* BaHfSe3 (space group P-1): r2SCAN+rVV10 elastic stiffness constant C11 109 GPa, elastic stiffness constant C12 17.4 GPa, elastic stiffness constant C13 24.7 GPa, elastic stiffness constant C22 70.7 GPa, elastic stiffness constant C23 19.6 GPa, elastic stiffness constant C33 61.3 GPa
* monoclinic La₃Ni₄Sn₂ (space group C2/m): r2SCAN meta-GGA elastic stiffness constant C11 98.8 GPa, elastic stiffness constant C12 66.6 GPa, elastic stiffness constant C13 68.2 GPa, elastic stiffness constant C22 132 GPa, elastic stiffness constant C23 70.0 GPa, elastic stiffness constant C33 100 GPa
* monoclinic Sr₃CaN₂ (space group C2/m): r2SCAN+rVV10 elastic stiffness constant C11 33.7 GPa, elastic stiffness constant C12 12.6 GPa, elastic stiffness constant C13 30.7 GPa, elastic stiffness constant C22 81.9 GPa, elastic stiffness constant C23 16.5 GPa, elastic stiffness constant C33 44.5 GPa
* hexagonal Y₁₀Al₃Sb₃ (space group P6̄2m): r2SCAN meta-GGA elastic stiffness constant C11 137 GPa, elastic stiffness constant C12 39.5 GPa, elastic stiffness constant C13 30.1 GPa, elastic stiffness constant C33 105 GPa, elastic stiffness constant C44 43.2 GPa
* tetragonal Cu₄Sb (space group I4/m): r2SCAN meta-GGA elastic stiffness constant C16 -6.6 GPa
* Ba3MgTaNbO9 (space group P3m1): r2SCAN meta-GGA elastic stiffness constant C11 270 GPa, elastic stiffness constant C12 84.5 GPa, elastic stiffness constant C13 74.7 GPa, elastic stiffness constant C33 283 GPa, elastic stiffness constant C44 80.2 GPa, elastic stiffness constant C14 13.4 GPa
* tetragonal Ti₂FeGa (space group P4/mmm): r2SCAN meta-GGA elastic stiffness constant C11 205 GPa, elastic stiffness constant C12 89.6 GPa, elastic stiffness constant C13 101 GPa, elastic stiffness constant C33 186 GPa, elastic stiffness constant C44 83.2 GPa, elastic stiffness constant C66 75.2 GPa
* tetragonal Fe₂Ni₉Zn (space group P4/mmm): r2SCAN meta-GGA elastic stiffness constant C11 283 GPa, elastic stiffness constant C12 162 GPa, elastic stiffness constant C13 166 GPa, elastic stiffness constant C33 280 GPa, elastic stiffness constant C44 142 GPa, elastic stiffness constant C66 143 GPa
* Co3Mn3Ti2O16 (space group Cm): r2SCAN+U elastic stiffness constant C44 68.6 GPa, elastic stiffness constant C55 68.7 GPa, elastic stiffness constant C66 98.2 GPa, elastic stiffness constant C15 -1.0 GPa, elastic stiffness constant C25 -1.6 GPa, elastic stiffness constant C35 1.1 GPa
* double perovskite Sr₂HoNbO₆: r2SCAN meta-GGA elastic stiffness constant C11 246 GPa, elastic stiffness constant C12 117 GPa, elastic stiffness constant C13 94.0 GPa, elastic stiffness constant C22 250 GPa, elastic stiffness constant C23 84.4 GPa, elastic stiffness constant C33 273 GPa
* monoclinic dilithium biphenyldicarboxylate (space group P2₁/c): r2SCAN+rVV10 elastic stiffness constant C44 10.1 GPa, elastic stiffness constant C55 14.4 GPa, elastic stiffness constant C66 8.4 GPa, elastic stiffness constant C15 -38.2 GPa, elastic stiffness constant C25 -3.8 GPa, elastic stiffness constant C35 -6.0 GPa
* monoclinic Mg₂CoWO₆ (space group P2₁/c): r2SCAN+U elastic stiffness constant C46 -2.5 GPa
* orthorhombic NiCuAuZn (space group Pmmm): r2SCAN meta-GGA elastic stiffness constant C11 218 GPa, elastic stiffness constant C12 142 GPa, elastic stiffness constant C13 134 GPa, elastic stiffness constant C22 217 GPa, elastic stiffness constant C23 141 GPa, elastic stiffness constant C33 223 GPa
* beta-silver telluride: r2SCAN meta-GGA elastic stiffness constant C44 12.7 GPa, elastic stiffness constant C55 10.5 GPa, elastic stiffness constant C66 17.6 GPa, elastic stiffness constant C15 -4.5 GPa, elastic stiffness constant C25 -4.1 GPa, elastic stiffness constant C35 -4.2 GPa
* orthorhombic iridium diselenide (space group Pnma): r2SCAN meta-GGA elastic stiffness constant C11 237 GPa, elastic stiffness constant C12 83.2 GPa, elastic stiffness constant C13 75.0 GPa, elastic stiffness constant C22 217 GPa, elastic stiffness constant C23 54.3 GPa, elastic stiffness constant C33 99.1 GPa
* WMoRh4 (space group C2/m): r2SCAN meta-GGA elastic stiffness constant C44 182 GPa, elastic stiffness constant C55 117 GPa, elastic stiffness constant C66 198 GPa, elastic stiffness constant C15 49.9 GPa, elastic stiffness constant C25 6.3 GPa, elastic stiffness constant C35 -65.6 GPa